Computed values

* PbF₃ (space group I4/mmm): r2SCAN meta-GGA cell volume (Z = 4) 364.3 Å³
* Gd3Ir2Te (space group Pmn21): r2SCAN+rVV10 cell volume 291.7 Å³, number of formula units Z 2
* C₉H₁₆B₉NO (space group P1̄): r2SCAN+rVV10 cell volume 632.2 Å³, number of atoms in the cell 72
* PbSi₇ (space group I4̄2m): GFN1-xTB (tight binding) cell volume 382.9 Å³, number of formula units Z 2, volume per atom 23.93 Å³
* GaTi₅BaN₂ (space group Pbcm): r2SCAN meta-GGA cell volume 1386 Å³, number of atoms in the cell 72
* Y₅AsS₄ (space group I4/m): r2SCAN meta-GGA cell volume 436.8 Å³, number of atoms in the cell 20
* AlAg₂BSe₄ (space group I4̄): r2SCAN+rVV10 cell volume 344.8 Å³, number of formula units Z 2
* CrB (space group Cmcm): SCAN+rVV10 cell volume 65.20 Å³, number of formula units Z 4
* Zn₃Cd₃Te₄Se₂ (space group Cm): HSE06 hybrid DFT cell volume (Z = 2) 718.8 Å³
* Al₄Sc₁₀O₃ (space group I4/mmm): r2SCAN meta-GGA cell volume 606.9 Å³, number of atoms in the cell 34
* TiZrO₃ (space group Ibca): r2SCAN+U cell volume (80 atoms) 999.2 Å³, volume per atom 12.49 Å³
* AgCuZnSiTe4 (space group I-4): rSCAN cell volume (Z = 2) 451.6 Å³